Calculated properties

ScHfCoCu (space group F-43m) | r²SCAN | permittivity at 633 nm (ε1): -0.96 | permittivity at 633 nm (ε2): 19
YPt8 (space group I4/mmm) | r²SCAN | permittivity at 633 nm (ε1): -12 | permittivity at 633 nm (ε2): 19
Sc2CAs (space group P63/mmc) | r²SCAN | permittivity at 633 nm (ε1): 3.4 | permittivity at 633 nm (ε2): 11
BaAu2GaSn (space group P4/nmm) | r²SCAN | permittivity at 633 nm (ε1): -8.7 | permittivity at 633 nm (ε2): 19
MgSc5S6 (space group C2/m) | r²SCAN | permittivity at 633 nm (ε1): -4.9 | permittivity at 633 nm (ε2): 2.3
CsYbAlSe₃ (space group Cmcm) | r2SCAN+rVV10 | permittivity at 633 nm (ε1): 4.8 | permittivity at 633 nm (ε2): 1.2
Sc₂Zn₁₆In (space group R3m) | r²SCAN | permittivity at 633 nm (ε1): 4.0 | permittivity at 633 nm (ε2): 32
BaCa₂Ag₉ (space group R-3m) | r²SCAN | permittivity at 633 nm (ε1): -13 | permittivity at 633 nm (ε2): 6.2
Mg₅CuIn₄ (space group P4/mmm) | r²SCAN | permittivity at 633 nm (ε1): -32 | permittivity at 633 nm (ε2): 18
Y2PtGa3 (space group Cm) | r²SCAN | permittivity at 633 nm (ε1): -1.8 | permittivity at 633 nm (ε2): 21
LaPd₄Si₂ (space group P4₂/mnm) | r²SCAN | permittivity at 633 nm (ε1): -3.7 | permittivity at 633 nm (ε2): 16
Mg₃Ni₂Ag (space group P4/mmm) | r²SCAN | permittivity at 633 nm (ε1): -7.2 | permittivity at 633 nm (ε2): 12
La3Pd4Si2 (space group C2/m) | r²SCAN | permittivity at 633 nm (ε1): -0.44 | permittivity at 633 nm (ε2): 14
Ru5PtGa6 (space group Immm) | r²SCAN | permittivity at 633 nm (ε1): 5.1 | permittivity at 633 nm (ε2): 8.8
CaCo3B2 (space group P6/mmm) | r²SCAN | permittivity at 633 nm (ε1): 0.98 | permittivity at 633 nm (ε2): 15
CrCoNiGa (space group F-43m) | r²SCAN | permittivity at 633 nm (ε1): 16 | permittivity at 633 nm (ε2): 32
LaNiCuAs2 (space group I-4m2) | r²SCAN | permittivity at 633 nm (ε1): 2.1 | permittivity at 633 nm (ε2): 12
TaPd₅Cu₂ (space group I4/mmm) | r²SCAN | permittivity at 633 nm (ε1): -0.40 | permittivity at 633 nm (ε2): 33
TaNb₂W₃Mo₆ (space group Immm) | r²SCAN | permittivity at 633 nm (ε1): -3.0 | permittivity at 633 nm (ε2): 22
ZrNiRh₂ (space group P4/mmm) | r²SCAN | permittivity at 633 nm (ε1): 16 | permittivity at 633 nm (ε2): 19
YPd₆O₈ (space group Fm-3m) | r²SCAN | permittivity at 633 nm (ε1): 10 | permittivity at 633 nm (ε2): 5.4
TaNb₁₄Au (space group P4/mmm) | r²SCAN | permittivity at 633 nm (ε1): -12 | permittivity at 633 nm (ε2): 28
BaSrCa₂In₂ (space group P-3m1) | r²SCAN | permittivity at 633 nm (ε1): -6.5 | permittivity at 633 nm (ε2): 16
Nb (space group Fddd) | r²SCAN | permittivity at 633 nm (ε1): -2.9 | permittivity at 633 nm (ε2): 31
BaLaGa₄ (space group Immm) | r²SCAN | permittivity at 633 nm (ε1): 4.1 | permittivity at 633 nm (ε2): 12
CuZn₂ (space group C2/m) | r²SCAN | permittivity at 633 nm (ε1): -7.2 | permittivity at 633 nm (ε2): 7.0
hexagonal Fe₃Sn | r²SCAN | permittivity at 633 nm (ε1): 0.31 | permittivity at 633 nm (ε2): 17
Ba₂IrGa₃ (space group P6₃/mmc) | r²SCAN | permittivity at 633 nm (ε1): 0.29 | permittivity at 633 nm (ε2): 15
Ca2Ir12P7 (space group P-3) | r²SCAN | permittivity at 633 nm (ε1): 10 | permittivity at 633 nm (ε2): 18
Rh₂CuZn (space group P4/mmm) | r²SCAN | permittivity at 633 nm (ε1): -5.5 | permittivity at 633 nm (ε2): 14
Pd₄Au₃In₄ (space group Immm) | r²SCAN | permittivity at 633 nm (ε1): -11 | permittivity at 633 nm (ε2): 14
La2Ni4AuGe3 (space group P-4m2) | r²SCAN | permittivity at 633 nm (ε1): -5.0 | permittivity at 633 nm (ε2): 18